First-principles data

Calculations on NiAu2AlO6 [C2/c] with r2SCAN+U yield an electron density-of-states effective mass of 4.2 m0, a conduction band effective density of states Nc at room temperature of 2.2e+20 cm^-3, a CB1–CB2 separation within the CBM spin channel of 0.00 eV, a hole effective mass of 2.6 m0, a valence-band density-of-states effective mass of 4.8 m0 and a Nv at room temperature of 2.6e+20 cm^-3.

With r2SCAN+rVV10, we obtain for K2TlPaTe4 [P2/m] an electron density-of-states effective mass of 13 m0, a conduction band effective density of states Nc at room temperature of 1.2e+21 cm^-3, an energy of the next conduction band above the lowest one of 0.01 eV, a hole effective mass of 0.75 m0, a valence-band density-of-states effective mass of 0.92 m0 and a Nv at room temperature of 2.2e+19 cm^-3.

With DFT-r2SCAN, we obtain for platinum(II) sulfate [C2/c] an electron density-of-states effective mass of 3.9 m0, a conduction band effective density of states Nc at room temperature of 1.9e+20 cm^-3, an energy of the next conduction band above the lowest one of 0.11 eV, a hole effective mass of 3.6 m0, a valence-band density-of-states effective mass of 4.1 m0 and a Nv at room temperature of 2.1e+20 cm^-3.

Calculations on MgFeP2O7 [P-1] with r2SCAN+U yield an electron density-of-states effective mass of 4.2 m0, a conduction band effective density of states Nc at room temperature of 2.2e+20 cm^-3, a CB1–CB2 separation within the CBM spin channel of 0.00 eV, a valence-band density-of-states effective mass of 26 m0, a Nv at room temperature of 3.4e+21 cm^-3 and an energy offset ΔE to the next same-spin valence band of 0.21 eV.

With DFT-r2SCAN, we obtain for Na4Er3InO8 [R-3m] an electron density-of-states effective mass of 0.38 m0, a conduction band effective density of states Nc at room temperature of 6e+18 cm^-3 and an energy of the next conduction band above the lowest one of 1.98 eV.

Calculations on La2N2Se [C2/c] with DFT-r2SCAN yield an electron density-of-states effective mass of 0.53 m0, a conduction band effective density of states Nc at room temperature of 9.7e+18 cm^-3, an energy of the next conduction band above the lowest one of 0.80 eV, a hole effective mass of 0.73 m0, a valence-band density-of-states effective mass of 2.5 m0 and a Nv at room temperature of 1e+20 cm^-3.

With DFT-r2SCAN, we obtain for BABF [P63/m] an electron density-of-states effective mass of 0.46 m0, a conduction band effective density of states Nc at room temperature of 7.8e+18 cm^-3, an energy of the next conduction band above the lowest one of 1.07 eV, a hole effective mass of 5.5 m0, a valence-band density-of-states effective mass of 19 m0 and a Nv at room temperature of 2e+21 cm^-3.

With r2SCAN+rVV10, we obtain for Gd2(C3H2O6)3·6H2O [R32] an electron density-of-states effective mass of 6.3 m0, a conduction band effective density of states Nc at room temperature of 4e+20 cm^-3, a CB1–CB2 separation within the CBM spin channel of 0.01 eV, an exchange splitting between the conduction band minima of the two spin channels of 0.13 eV, a hole effective mass of 3.5 m0 and a valence-band density-of-states effective mass of 4.4 m0.

With r2SCAN+rVV10, we obtain for Sc2OI3 [C2/m] an electron density-of-states effective mass of 1.5 m0, a conduction band effective density of states Nc at room temperature of 4.8e+19 cm^-3, an energy of the next conduction band above the lowest one of 0.73 eV, a hole effective mass of 8.2 m0, a valence-band density-of-states effective mass of 9.1 m0 and a Nv at room temperature of 6.9e+20 cm^-3.

Calculations on InSnF5 [Immm] with DFT-r2SCAN yield an electron density-of-states effective mass of 1.1 m0, a conduction band effective density of states Nc at room temperature of 2.7e+19 cm^-3, an energy of the next conduction band above the lowest one of 1.85 eV, a hole effective mass of 1.6 m0, a valence-band density-of-states effective mass of 4.0 m0 and a Nv at room temperature of 2e+20 cm^-3.

With r2SCAN+rVV10, we obtain for Cs3AuTe2 [R-3c] an electron density-of-states effective mass of 0.42 m0, a conduction band effective density of states Nc at room temperature of 6.7e+18 cm^-3, an energy of the next conduction band above the lowest one of 0.63 eV, a hole effective mass of 2.7 m0, a valence-band density-of-states effective mass of 3.8 m0 and a Nv at room temperature of 1.9e+20 cm^-3.

Calculations on CsNiGaF6 [P312] with r2SCAN+U yield an electron density-of-states effective mass of 18 m0, a conduction band effective density of states Nc at room temperature of 1.9e+21 cm^-3, a CB1–CB2 separation within the CBM spin channel of 0.02 eV, an exchange splitting between the conduction band minima of the two spin channels of 0.18 eV, a valence-band density-of-states effective mass of 24 m0 and a Nv at room temperature of 3e+21 cm^-3.

With r2SCAN+rVV10, we obtain for CsAgAl2Br8 [P-3] an electron density-of-states effective mass of 0.37 m0, a conduction band effective density of states Nc at room temperature of 5.6e+18 cm^-3, an energy of the next conduction band above the lowest one of 1.41 eV, a hole effective mass of 4.4 m0, a valence-band density-of-states effective mass of 9.4 m0 and a Nv at room temperature of 7.3e+20 cm^-3.

With DFT-r2SCAN, we obtain for antifluorite Li2Te [Fm-3m] an electron density-of-states effective mass of 0.77 m0, a conduction band effective density of states Nc at room temperature of 1.7e+19 cm^-3, an energy of the next conduction band above the lowest one of 2.04 eV, a hole effective mass of 0.79 m0, a valence-band density-of-states effective mass of 2.6 m0 and a Nv at room temperature of 1e+20 cm^-3.

Calculations on Rb3AgGe4 [Pmmn] with DFT-r2SCAN yield an electron density-of-states effective mass of 0.92 m0, a conduction band effective density of states Nc at room temperature of 2.2e+19 cm^-3, an energy of the next conduction band above the lowest one of 0.00 eV, a hole effective mass of 0.43 m0, a valence-band density-of-states effective mass of 2.0 m0 and a Nv at room temperature of 6.8e+19 cm^-3.

Calculations on CsCaYBr6 [P-31c] with r2SCAN+rVV10 yield an electron density-of-states effective mass of 13 m0, a conduction band effective density of states Nc at room temperature of 1.2e+21 cm^-3, an energy of the next conduction band above the lowest one of 0.00 eV, a hole effective mass of 5.7 m0, a valence-band density-of-states effective mass of 11 m0 and a Nv at room temperature of 9.8e+20 cm^-3.

With DFT-r2SCAN, we obtain for calcium hafnate [P4/mbm] an electron density-of-states effective mass of 1.0 m0, a conduction band effective density of states Nc at room temperature of 2.7e+19 cm^-3, an energy of the next conduction band above the lowest one of 0.00 eV, a hole effective mass of 1.1 m0, a valence-band density-of-states effective mass of 2.6 m0 and a Nv at room temperature of 1.1e+20 cm^-3.

With DFT-r2SCAN, we obtain for NaGa(SO4)2 [C2/m] an electron density-of-states effective mass of 0.72 m0, a conduction band effective density of states Nc at room temperature of 1.5e+19 cm^-3, an energy of the next conduction band above the lowest one of 2.34 eV, a hole effective mass of 2.2 m0, a valence-band density-of-states effective mass of 2.9 m0 and a Nv at room temperature of 1.2e+20 cm^-3.

Calculations on monazite-type calcium selenate with DFT-r2SCAN yield an electron density-of-states effective mass of 0.56 m0, a conduction band effective density of states Nc at room temperature of 1.1e+19 cm^-3, an energy of the next conduction band above the lowest one of 1.11 eV, a hole effective mass of 9.3 m0, a valence-band density-of-states effective mass of 9.6 m0 and a Nv at room temperature of 7.5e+20 cm^-3.

Calculations on PbMgIn2Br6 [R3] with r2SCAN+rVV10 yield an electron density-of-states effective mass of 1.5 m0, a conduction band effective density of states Nc at room temperature of 4.4e+19 cm^-3, an energy of the next conduction band above the lowest one of 0.49 eV, a hole effective mass of 2.3 m0, a valence-band density-of-states effective mass of 2.9 m0 and a Nv at room temperature of 1.2e+20 cm^-3.

Calculations on Rb3TcCl7 [Cm] with r2SCAN+rVV10 yield an electron density-of-states effective mass of 22 m0, a conduction band effective density of states Nc at room temperature of 2.5e+21 cm^-3, a CB1–CB2 separation within the CBM spin channel of 0.00 eV, a hole effective mass of 20 m0, a valence-band density-of-states effective mass of 11 m0 and a Nv at room temperature of 9.3e+20 cm^-3.

With r2SCAN+U, we obtain for CaFeP2O7 [P-1] an electron density-of-states effective mass of 5.6 m0, a conduction band effective density of states Nc at room temperature of 3.3e+20 cm^-3, a CB1–CB2 separation within the CBM spin channel of 0.00 eV, a valence-band density-of-states effective mass of 37 m0, a Nv at room temperature of 5.6e+21 cm^-3 and an energy offset ΔE to the next same-spin valence band of 0.00 eV.

With DFT-r2SCAN, we obtain for monoclinic copper oxyselenite an electron density-of-states effective mass of 7.5 m0, a conduction band effective density of states Nc at room temperature of 5.1e+20 cm^-3, a CB1–CB2 separation within the CBM spin channel of 0.00 eV, a hole effective mass of 15 m0, a valence-band density-of-states effective mass of 13 m0 and a Nv at room temperature of 1.1e+21 cm^-3.

With DFT-r2SCAN, we obtain for Sr2YAsO6 [Fm-3m] an electron density-of-states effective mass of 1.1 m0, a conduction band effective density of states Nc at room temperature of 2.8e+19 cm^-3, an energy of the next conduction band above the lowest one of 0.89 eV, a hole effective mass of 2.1 m0, a valence-band density-of-states effective mass of 5.9 m0 and a Nv at room temperature of 3.6e+20 cm^-3.

Calculations on LiNbIrIn [F-43m] with DFT-r2SCAN yield an electron density-of-states effective mass of 0.86 m0, a conduction band effective density of states Nc at room temperature of 2e+19 cm^-3, an energy of the next conduction band above the lowest one of 0.70 eV, a hole effective mass of 0.31 m0, a valence-band density-of-states effective mass of 1.0 m0 and a Nv at room temperature of 2.6e+19 cm^-3.

With DFT-r2SCAN, we obtain for Ba3ZnPu2O9 [P-3m1] an electron density-of-states effective mass of 25 m0, a conduction band effective density of states Nc at room temperature of 3.1e+21 cm^-3, a CB1–CB2 separation within the CBM spin channel of 0.00 eV, a hole effective mass of 11 m0, a valence-band density-of-states effective mass of 12 m0 and a Nv at room temperature of 9.9e+20 cm^-3.

Calculations on LiY2FeO6 [R-3] with r2SCAN+U yield an electron density-of-states effective mass of 6.8 m0, a conduction band effective density of states Nc at room temperature of 4.5e+20 cm^-3, a CB1–CB2 separation within the CBM spin channel of 0.07 eV, a hole effective mass of 1.4 m0, a valence-band density-of-states effective mass of 1.6 m0 and a Nv at room temperature of 5.1e+19 cm^-3.

With r2SCAN+rVV10, we obtain for thallium vanadium sulfide [I-43m] an electron density-of-states effective mass of 5.9 m0, a conduction band effective density of states Nc at room temperature of 3.6e+20 cm^-3, an energy of the next conduction band above the lowest one of 0.08 eV, a hole effective mass of 1.7 m0, a valence-band density-of-states effective mass of 6.3 m0 and a Nv at room temperature of 4e+20 cm^-3.

Calculations on C10H18O6 [P21/c] with r2SCAN+rVV10 yield an electron density-of-states effective mass of 1.0 m0, a conduction band effective density of states Nc at room temperature of 2.7e+19 cm^-3, an energy of the next conduction band above the lowest one of 0.41 eV, a hole effective mass of 2.1 m0, a valence-band density-of-states effective mass of 2.4 m0 and a Nv at room temperature of 9.3e+19 cm^-3.

With r2SCAN+U+rVV10, we obtain for Tl3VCl6 [P21/c] an electron density-of-states effective mass of 3.7 m0, a conduction band effective density of states Nc at room temperature of 1.8e+20 cm^-3, a CB1–CB2 separation within the CBM spin channel of 0.00 eV, an exchange splitting between the conduction band minima of the two spin channels of 1.12 eV, a hole effective mass of 2.4 m0 and a valence-band density-of-states effective mass of 2.5 m0.

With DFT-r2SCAN, we obtain for Pa2NpO7 [R-3m] an electron density-of-states effective mass of 7.4 m0, a conduction band effective density of states Nc at room temperature of 5e+20 cm^-3, a CB1–CB2 separation within the CBM spin channel of 0.06 eV, an exchange splitting between the conduction band minima of the two spin channels of 0.77 eV, a hole effective mass of 11 m0 and a valence-band density-of-states effective mass of 14 m0.

With r2SCAN+rVV10, we obtain for RbHCl [P21/c] an electron density-of-states effective mass of 0.92 m0, a conduction band effective density of states Nc at room temperature of 2.2e+19 cm^-3, an energy of the next conduction band above the lowest one of 0.28 eV, a hole effective mass of 4.6 m0, a valence-band density-of-states effective mass of 7.4 m0 and a Nv at room temperature of 5e+20 cm^-3.